{"formula": "amorphous Zr54Ti21Fe18Ni7", "xc": "r2SCAN", "remark": "a learned potential made the glass", "mass density [g/cm3]": 6.48}
{"formula": "Au4CaSb2", "sg": "R-3m", "xc": "HSE06", "remark": "doubtful: it includes the strain energy of another functional's geometry", "formation energy [eV/atom]": -0.33}
{"formula": "Au4In(20-1) surface", "sg": "C2/m", "case": "top layer In, then Au and, on the other side, top layer Au, then Au and Au", "xc": "r2SCAN", "avg. surface energy γs [J m⁻²]": 0.93, "half the trace of the mean surface stress tensor (tensile positive) [N/m]": 1.3}
{"formula": "Ag5Sn", "sg": "R32", "case": "lead incorporated on the tin sublattice, dopant: Pb, 12.5%", "xc": "r²SCAN+SOC", "N(E) within ~0.4 eV of EF [states/eV per atom]": 0.263}